Formula & Symmetry & Method & Result \\
\hline
Fe$_{3}$O$_{4}$F & C2 & r2SCAN+U & cell volume V (Z = 4) 335.0 Å³; volume per atom 10.47 Å³ \\
LiCo$_{2}$Si & Fm-3m & DFT (r2SCAN) & cell volume V 158.2 Å³; number of atoms in the cell 16 \\
BiRh3O6 & Cmmm & DFT (r2SCAN) & cell volume V (Z = 2) 235.4 Å³ \\
Sr3WO6 & R-3 & DFT (r2SCAN) & cell volume V (hexagonal axes, 60 atoms) 960.0 Å³ \\
NbMoN$_{2}$ & P-3m1 & DFT (PBE) & cell volume V (4 atoms) 42.24 Å³ \\
Hf2TiTe6 & R-3 & rVV10 & cell volume V (hexagonal axes) 817.3 Å³; number of atoms in the cell 27 \\
Hf$_{2}$MnPt$_{9}$ & P4/mmm & SevenNet-l3i5 (machine-learned potential) & cell volume V (12 atoms) 194.4 Å³ \\
Ge$_{2}$CSi$_{7}$ & P1 & DFT (r2SCAN) & cell volume V 182.1 Å³; number of atoms in the cell 10 \\